First-principles data

formula; symmetry; case; method; result
Ca6Ge2N; Fm-3m; -; r2SCAN meta-GGA; bulk modulus 42 GPa
MoCrMn; Imma; -; r2SCAN meta-GGA; Curie-Weiss temperature θ_CW -461 K
Ca3YNi8; R3m; -; r2SCAN meta-GGA; "⟨q_Bader⟩(Ca) 1.24 e; ⟨q_Bader⟩(Y) 1.53 e; ⟨q_Bader⟩(Ni) -0.66 e"
Cd2Zn2PSe2Br; Pc; -; r2SCAN+rVV10; calculated VBM–CBM gap 1.62 eV
AcN2; C2/c; -; r2SCAN meta-GGA; "rigidity modulus 43.0 GPa; E-modulus 113 GPa; Poisson's ratio ν 0.32; crystal density 8.76 g/cm³; modulus of hydrostatic compression 102 GPa; Ranganathan–Ostoja-Starzewski anisotropy index 1.8"
In2Te; Cmcm; at 4 GPa; HSE06 hybrid DFT; N(E) within ~0.2 eV of E_F 0.268 states/eV per atom
MgIn2S4; P-1; -; r2SCAN+rVV10; "layer thickness z_max − z_min from atomic coordinates 9.58 Å; bulk layer spacing d 12.57 Å; shortest distance between atoms in adjacent layers 3.77 Å"
TlNiO3(001) slab; Pnma; 7.8 Å film; PBEsol+DMFT; "max. long-lived d moment (PM state) 0.989 μB; max. instantaneous d moment 1.415 μB"
Y2Se3; Fddd; (001) surface, 12.1 Å film; HSE06 hybrid DFT; surface energy per unit area 0.47 J/m^2
BaZnGeSe4(311) slab; Ama2; -; r2SCAN meta-GGA; surface energy per unit area 0.42 J/m^2
Sr2InO3F; P4/nmm; -; r2SCAN meta-GGA; hole effective mass in the ab plane 0.58 m_0
Tl2RuCl2F4; P-1; -; r2SCAN meta-GGA; "ΔE_hull 4 meV/atom; cohesive energy 3.56 eV per atom; crystal density 5.46 g/cm³; formation energy per atom including spin-orbit coupling -1.672 eV per atom"
AgAl3As2Te2; P-4m2; at 600 K; r2SCAN+rVV10; "a-axis lattice thermal conductivity 1.7 W/(m K); lattice thermal conductivity along the b axis 1.7 W/(m K); c-axis lattice thermal conductivity 0.54 W/(m K)"
Ni5Al6; Immm; -; PET-OMat-S (machine-learned potential); volume per atom 12.8 Å³/atom
LiTa2N3; P3112; -; r2SCAN meta-GGA; calculated VBM–CBM gap 0.00 eV
Rb6I2Cl3; C2/m; -; r2SCAN+rVV10; "⟨q_Bader⟩(Rb) 0.80 e; ⟨q_Bader⟩(I) -0.84 e; ⟨q_Bader⟩(Cl) -0.88 e"